{"formula": "Cs3GaWO6", "sg": "P1, no. 1", "xc": "HSE06", "computed Eg^dir [eV]": 4.99}
{"formula": "fluorite-type SrF2", "case": "pressure: 15 GPa", "xc": "HSE06+D3(BJ)", "computed bandgap energy [eV]": 10.03}
{"formula": "TcCl4", "sg": "Fdd2, no. 43", "experimental value": "TcCl4 (Pbca): density = 3.3 g/cm³", "xc": "r²SCAN+rVV10", "D_calc [g/cm^3]": 3.50, "formation energy ΔEcp relative to the most competing phases [meV/atom]": 32, "cohesive energy (E_coh) [eV per atom]": 3.39}
{"formula": "CrB-type YGe", "xc": "r²SCAN, from the Fermi surface", "average unscreened plasma frequency [eV]": 3.90}
{"formula": "MgAl2ZrN4", "sg": "R3m, no. 160", "xc": "r2SCAN", "net spin moment [μB/atom]": 0.00}
{"formula": "K4Al3Si3O12Cl sodalite", "xc": "r2SCAN", "D_calc [g/cm^3]": 2.28, "formation energy ΔEcp relative to the most competing phases [meV/atom]": 3, "cohesive energy (E_coh) [eV per atom]": 5.72}
{"formula": "Zr6TcPb2", "sg": "P-62m, no. 189", "xc": "PBEsol", "ω_log [meV]": 11.9, "intrinsic London penetration depth [nm]": 80, "intrinsic coherence length ξ0 [nm]": 53, "Fermi-surface variation of the superconducting energy gap Δ [%]": 44, "λ⟨ω²⟩ [meV²]": 156}
{"formula": "ordered In0.5Ga0.5Te0.25Se0.75", "case": "two-dimensional crystal", "xc": "r2SCAN", "enthalpy of formation [eV per atom]": -0.59}
{"formula": "YSb3F12", "sg": "Cm, no. 8", "xc": "HSE06", "computed Eg^dir [eV]": 6.16}
{"formula": "HfSiTe", "sg": "P4/nmm, no. 129", "xc": "rev-vdW-DF2", "computed isolated monolayer bandgap [eV]": 0.00}
{"formula": "BaMn2GeTe", "sg": "I4mm, no. 107", "xc": "HSE06", "computed bandgap energy [eV]": 0.55}
{"formula": "Sr2EuBiO6", "sg": "R-3, no. 148", "xc": "r²SCAN+rVV10", "D_calc [g/cm^3]": 6.92, "formation energy ΔEcp relative to the most competing phases [meV/atom]": 17, "cohesive energy (E_coh) [eV per atom]": 5.12}
{"formula": "NaUO3", "sg": "Im-3", "case": "metal: Na", "xc": "r2SCAN", "reduction limit V_red (vs. Na) [V]": 0.77, "specific capacity for the first step of reduction by sodium [mAh/g]": 43, "anodic limit vs. Na [V]": 2.42, "Qox (first step, Na extraction) [mAh/g]": 43}
{"formula": "BaHfTeSe2", "sg": "Pnma, no. 62", "xc": "r²SCAN+rVV10", "net spin moment [μB/atom]": 0.00}
{"formula": "cubic perovskite BaTiO3", "experimental value": "band gap = 3.41 eV (thermal gap from high-temperature equilibrium conductivity (above 600 C), conductivity minimum vs PO2)", "xc": "HSE06", "computed bandgap energy [eV]": 3.25}
{"formula": "RbMgSF", "sg": "P6_3mc, no. 186", "xc": "the Bethe-Salpeter equation (on r²SCAN's bands)", "S1 exciton binding energy (BSE) [eV]": 0.620, "E(first bright exciton) − E(S1) [meV]": 0.000, "energy of the first non-dark singlet exciton relative to the lowest singlet [meV]": 0.000, "total oscillator strength f_tot of the first bright exciton [per nm³]": 4.16, "oscillator strength of the first bright exciton along its strongest polarization direction [per nm³]": 6.2, "exciton singlet–triplet splitting [meV]": 105.8}